Calculated properties

crystal, space group, system, method, adsorption energy of N by RPBE [eV]
Ti2AlSi3, Amm2, (001) surface, RPBE, -0.41